- V$_3$C$_2$N (space group C2/m): SOGGA11 volume of the conventional unit cell (12 atoms) 109.2 Å³
- W$_3$Nb (space group Pm-3m): revPBE volume of the conventional unit cell 69.01 Å³, number of atoms in the cell 4
- delafossite PrCuO$_2$: r2SCAN volume of the conventional unit cell (hexagonal axes, 12 atoms) 212.3 Å³
- CoNiAl$_2$ (space group Pmc2$_1$): PBEsol volume of the conventional unit cell (8 atoms) 94.76 Å³
- Cd$_4$GeSiO$_8$ (space group P2/m): r2SCAN volume of the conventional unit cell 157.4 Å³, number of atoms in the cell 14, volume per atom 11.24 Å³
- LaGa$_4$Al (space group Cmcm): PBEsol volume of the conventional unit cell (24 atoms) 473.5 Å³
- NbW (space group P4/mmm): PET-OMAD-S (machine-learned potential) volume of the conventional unit cell (8 atoms) 132.3 Å³
- Li$_3$Au$_3$HF$_5$ (space group Cm): r2SCAN volume of the conventional unit cell 286.8 Å³, number of atoms in the cell 24, volume per atom 11.95 Å³
- Sc2RhZn3 (space group R-3m): LDA volume of the conventional unit cell (hexagonal axes, 18 atoms) 275.8 Å³
- ZrNb$_7$ (space group R-3m): r2SCAN volume of the conventional unit cell (hexagonal axes, Z = 6) 891.4 Å³
- CdZn4Se3Te2 (space group C2): r2SCAN volume of the conventional unit cell 523.2 Å³, number of formula units Z 2
- rock-salt CoO (space group Fm-3m): r²SCAN+D3 (remark: D3 may have made this false) volume of the conventional unit cell 76.88 Å³, number of formula units Z 4
- C$_7$H$_4$Br$_2$S (space group P2$_1$/m): HSE06+D3(BJ) volume of the conventional unit cell (Z = 2) 389.5 Å³
- Fe$_2$Pd$_8$Pt (space group C2/m): PBEsol volume of the conventional unit cell 311.9 Å³, number of formula units Z 2
- Ni$_2$In$_3$ (space group P-3m1): r²SCAN+rVV10 volume of the conventional unit cell 86.75 Å³, number of formula units Z 1
- MgPd2Sb (space group Fm-3m): PBEsol volume of the conventional unit cell (16 atoms) 269.0 Å³